Crystal & Symmetry & Theory & Remark & Result & lab value \\
\hline
delta-CsPbI₃ & Pnma & r2SCAN+rVV10 & - & highest phonon frequency 121 cm-1; highest longitudinal phonon frequency at gamma 121 cm-1; mean phonon frequency 61 cm-1; Debye temperature of the mean phonon frequency 116 K; widest phonon gap 0 cm-1; zero point energy 11.3 meV/atom & - \\
Sr3Te2S & I4/mmm & r2SCAN+rVV10 & - & highest phonon frequency 257 cm-1; highest longitudinal phonon frequency at gamma 257 cm-1; mean phonon frequency 113 cm-1; Debye temperature of the mean phonon frequency 217 K; widest phonon gap 6 cm-1; zero point energy 21.0 meV/atom & - \\
Ba₃SnSb₂O₉ & P3̄m1 & r2SCAN & has imaginary modes; may be too low, without LO-TO splitting & highest phonon frequency 564 cm-1 & - \\
Mn₂AlCr₃S₈ & R3̄m & r2SCAN & - & highest phonon frequency 402 cm-1; highest longitudinal phonon frequency at gamma 398 cm-1; mean phonon frequency 249 cm-1; Debye temperature of the mean phonon frequency 477 K; widest phonon gap 0 cm-1; zero point energy 46.3 meV/atom & - \\
AuAlSe₂ & P4₂/m & r2SCAN+rVV10 & - & highest phonon frequency 429 cm-1; mean phonon frequency 169 cm-1; Debye temperature of the mean phonon frequency 323 K; widest phonon gap 43 cm-1; zero point energy 31.4 meV/atom; isochoric specific heat at 298 K 0.242 J/(g K) & - \\
Cu2MgSiTeSe3 & Cm & r2SCAN & - & highest phonon frequency 415 cm-1; highest longitudinal phonon frequency at gamma 414 cm-1; mean phonon frequency 172 cm-1; Debye temperature of the mean phonon frequency 331 K; widest phonon gap 83 cm-1; zero point energy 32.0 meV/atom & - \\
SrZnAsF & P4/nmm & r2SCAN & - & highest phonon frequency 373 cm-1; highest longitudinal phonon frequency at gamma 373 cm-1; mean phonon frequency 165 cm-1; Debye temperature of the mean phonon frequency 316 K; widest phonon gap 0 cm-1; zero point energy 30.7 meV/atom & - \\
Zn(H₂PO₄)₂·2H₂O & P2₁/c & r2SCAN+rVV10 & - & highest phonon frequency 3406 cm-1; highest longitudinal phonon frequency at gamma 3406 cm-1; mean phonon frequency 928 cm-1; Debye temperature of the mean phonon frequency 1779 K; widest phonon gap 1094 cm-1; zero point energy 172.5 meV/atom & - \\
ZrSi₂O₆ & C2/c & r2SCAN & - & highest phonon frequency 1187 cm-1; highest longitudinal phonon frequency at gamma 1187 cm-1; mean phonon frequency 499 cm-1; Debye temperature of the mean phonon frequency 958 K; widest phonon gap 16 cm-1; zero point energy 92.8 meV/atom & - \\
LaCuIn & P-62m & r2SCAN & - & highest phonon frequency 175 cm-1; mean phonon frequency 103 cm-1; Debye temperature of the mean phonon frequency 197 K; widest phonon gap 17 cm-1; zero point energy 19.1 meV/atom; isochoric specific heat at 298 K 0.231 J/(g K) & - \\
thiospinel NiCo₂S₄ & - & r2SCAN & - & highest phonon frequency 415 cm-1; mean phonon frequency 265 cm-1; Debye temperature of the mean phonon frequency 508 K; widest phonon gap 14 cm-1; zero point energy 49.2 meV/atom; isochoric specific heat at 298 K 0.496 J/(g K) & - \\
CuAu₂PS₄ & P1 & r2SCAN & - & highest phonon frequency 525 cm-1; highest longitudinal phonon frequency at gamma 522 cm-1; mean phonon frequency 210 cm-1; Debye temperature of the mean phonon frequency 404 K; widest phonon gap 74 cm-1; zero point energy 39.1 meV/atom & - \\
KTlO & C2/m & r2SCAN+rVV10 & - & highest phonon frequency 455 cm-1; highest longitudinal phonon frequency at gamma 455 cm-1; mean phonon frequency 168 cm-1; Debye temperature of the mean phonon frequency 321 K; widest phonon gap 64 cm-1; zero point energy 31.2 meV/atom & - \\
VO2 & P-1 & r2SCAN+U & - & highest phonon frequency 872 cm-1; mean phonon frequency 401 cm-1; Debye temperature of the mean phonon frequency 770 K; widest phonon gap 0 cm-1; zero point energy 74.6 meV/atom; isochoric specific heat at 298 K 0.654 J/(g K) & VO2 (semiconducting (low-temperature), P21/c): Debye temperature 750 K (150 to 300 K, calorimetric, heat capacity) \\
ordered Cs₀.₅Li₀.₅Br & P4/nmm & r2SCAN+rVV10 & - & highest phonon frequency 374 cm-1; highest longitudinal phonon frequency at gamma 374 cm-1; mean phonon frequency 119 cm-1; Debye temperature of the mean phonon frequency 229 K; widest phonon gap 58 cm-1; zero point energy 22.2 meV/atom & - \\
Cu₄PtO₅ & P2/m & r2SCAN & - & highest phonon frequency 661 cm-1; mean phonon frequency 336 cm-1; Debye temperature of the mean phonon frequency 646 K; widest phonon gap 0 cm-1; zero point energy 62.6 meV/atom; isochoric specific heat at 298 K 0.369 J/(g K) & - \\
SrMn6O11 & Cmc21 & r2SCAN+U & - & highest phonon frequency 680 cm-1; mean phonon frequency 370 cm-1; Debye temperature of the mean phonon frequency 709 K; widest phonon gap 0 cm-1; zero point energy 68.8 meV/atom; isochoric specific heat at 298 K 0.572 J/(g K) & - \\
TlPTeO₅ & P1̄ & r2SCAN & - & highest phonon frequency 1162 cm-1; highest longitudinal phonon frequency at gamma 1162 cm-1; mean phonon frequency 396 cm-1; Debye temperature of the mean phonon frequency 760 K; widest phonon gap 190 cm-1; zero point energy 73.7 meV/atom & - \\
Sr₂ZnSbP & Cmc2₁ & r2SCAN+rVV10 & - & highest phonon frequency 332 cm-1; highest longitudinal phonon frequency at gamma 332 cm-1; mean phonon frequency 138 cm-1; Debye temperature of the mean phonon frequency 264 K; widest phonon gap 39 cm-1; zero point energy 25.6 meV/atom & - \\
Mn2PdO6 & P-31m & r2SCAN+U+rVV10 & - & highest phonon frequency 666 cm-1; highest longitudinal phonon frequency at gamma 666 cm-1; mean phonon frequency 434 cm-1; Debye temperature of the mean phonon frequency 832 K; widest phonon gap 44 cm-1; zero point energy 80.6 meV/atom & - \\
Cs₃Sr₂UTe₆ & C2/m & r2SCAN+rVV10 & may be too low, without LO-TO splitting & highest phonon frequency 158 cm-1 & - \\